Computed values

Sr2ZrAlO6 (space group Fm-3m) / GGA-PBEsol / conventional cell volume (Z = 4): 495.3 Å³
NbCs3O4 (space group #217) / GGA-PBEsol / conventional cell volume (16 atoms): 394.9 Å³
lithium peroxide (space group #12) / r²SCAN / unit cell volume (8 atoms): 75.52 Å³ / volume per atom: 9.440 Å³
AlCdSbS (space group #160) / MS-PBEl / unit cell volume (hexagonal axes, 12 atoms): 335.0 Å³
Rh2PbK2O6 (space group #12) / r²SCAN / unit cell volume (22 atoms): 323.4 Å³
Pt4Y3As4 (space group #71) / PET-OMat-S (machine-learned potential) / unit cell volume (22 atoms): 440.1 Å³
A15 AuTa3 / r²SCAN / volume of the conventional unit cell (Z = 2): 141.4 Å³ / volume per atom: 17.68 Å³
TaPt2Si3 (space group Pmc21) / PET-OMat-S (machine-learned potential) / volume of the conventional unit cell: 186.6 Å³ / number of atoms in the cell: 12 / volume per atom: 15.55 Å³
BiTi2LaO6 (space group #155) / GGA-PBEsol / unit cell volume (hexagonal axes, Z = 3): 360.7 Å³
Co3Al (space group #221) / PET-OMat-S (machine-learned potential) / volume of the conventional unit cell: 45.58 Å³ / number of formula units Z: 1
GaLa5Se4 (space group #87) / GGA-PBEsol / unit-cell volume: 556.9 Å³ / number of formula units Z: 2
CuAu-ordered silver indium sulfide / r2SCAN+rVV10 / unit-cell volume (4 atoms): 96.76 Å³ / volume per atom: 24.19 Å³
MnGa3O6 (space group C2/m) / r²SCAN / unit-cell volume (Z = 4): 520.0 Å³
Cu2Np2RbCsS6 (space group #38) / MACE-MPA-0 (machine-learned potential) / cell volume (24 atoms): 631.3 Å³
Ba3AsI3 (space group P213) / r2SCAN+rVV10 / volume of the unit cell (Z = 4): 1084 Å³
GaAgAuSc (space group #216) / GGA-PBEsol / conventional cell volume: 274.4 Å³ / number of atoms in the cell: 16
UAsTe (space group I4/mmm) / PET-OMat-S (machine-learned potential) / unit cell volume: 298.4 Å³ / number of atoms in the cell: 12
Ba2Pt2Au2BiAsSb2 (space group Pm) / GGA-PBEsol / unit-cell volume (10 atoms): 243.1 Å³
Pb4MgTeS3Se (space group #8) / HSE06 / cell volume (Z = 2): 543.2 Å³
ZnHg2Nb6 (space group #139) / r2SCAN+rVV10 / conventional cell volume: 324.5 Å³ / number of atoms in the cell: 18
Sb6TeSe3 (space group #6) / r²SCAN / conventional cell volume: 295.5 Å³ / number of formula units Z: 1 / volume per atom: 29.55 Å³
VCu3S3 (space group #35) / r2SCAN+rVV10 / cell volume V (140 atoms): 2464 Å³
barium zinc tungstate (space group #225) / r²SCAN / cell volume V (Z = 4): 536.6 Å³
MgSc4Ag2Zn (space group R-3m) / r²SCAN / conventional cell volume (hexagonal axes, 24 atoms): 486.5 Å³